DFT results

Within DFT (r2SCAN), ZrOsTe (F4̄3m, no. 216) is found to have a magnetization M of 0.00 μB/atom. In experiments on CaMgAsO4F (tilasite, C2/c) at ambient pressure, the refractive index is 1.66 (single crystal, at 589 nm, single listed index). Within DFT (PBEsol), CaMgAsO4F (C2/c) (at 12 GPa) is found to have a lowest q = 0 optical phonon frequency ν_opt (minus sign if imaginary) of 53.97 1/cm, a mean clamped-ion dielectric constant of 3.119 and a direction-averaged n(0) of 1.766. Ti2Ni-type Mg₂Pd was studied in DFT (r2SCAN), where its density of states at the Fermi energy equals 0.36 per eV per atom. W2NiIr (Pmmm) was studied in DFT (r2SCAN), where its N(EF) with SOC equals 0.64 per eV per atom and its cohesive energy including spin-orbit coupling equals 6.62 eV per atom.